DFT results

We ran DFT-PBEsol on Ga8P3As4Sb in Pm and found that its incompressibility is 72 GPa.
We ran DFT-r2SCAN on Al8P5As3 in Amm2 (on the lattice of Al8P5Sb3) and found that its incompressibility is 55 GPa.
When BeCu2Br3Cl in Cm is calculated with DFT-PBEsol, the incompressibility is 30 GPa.
When Zr4FeCoP2 in Pm is calculated with DFT-r2SCAN, the incompressibility is 150 GPa.
When TiTa2Si2 in P4/mbm is calculated with DFT-r2SCAN, the incompressibility is 206 GPa.
When α-copper molybdate is calculated with DFT-r2SCAN, the incompressibility is 56 GPa. In experiments on CuMoO4 (α, P-1), the bulk modulus is 67 GPa (powder, second-order Birch-Murnaghan fit, B0' fixed at 4, high-pressure XRD).
We ran DFT-r2SCAN on ZrMnZn11 in C2/m and found that its incompressibility is 104 GPa.
When Sn2Se2S in Immm is calculated with r²SCAN+rVV10, the incompressibility is 36 GPa.
We ran SevenNet-l3i5 (machine-learned potential) on RbBrF2 in R-3m (remark: doubtful: it relaxed to a cell whose proportions differ from the given one's by over 8%) and found that its incompressibility is 14 GPa.
When Ru3Nb5O16 in Cmm2 is calculated with DFT-r2SCAN, the incompressibility is 246 GPa.
When Y3Ag4AlS8 in C2/m is calculated with r²SCAN+rVV10, the incompressibility is 59 GPa.
We ran DFT-r2SCAN on monazite-type calcium selenate and found that its incompressibility is 70 GPa.
We ran r²SCAN+rVV10 on Ca2YMgTe4 in P2/m and found that its incompressibility is 49 GPa.
We ran PET-OMAD-S (machine-learned potential) on Ca4Rh4SnSi2GeN4 in Pm and found that its incompressibility is 110 GPa.
We ran DFT-PBEsol on Pb3STeSe in C2/m and found that its incompressibility is 51 GPa.
When BaPdBi in P-6m2 is calculated with r²SCAN+rVV10, the incompressibility is 51 GPa.